Computed values

| crystal | symmetry | functional | unit-cell volume [Å³] | number of formula units Z |
|---|---|---|---|---|
| Ta4TeSe7 | #156 | rVV10 | 282.5 | 1 |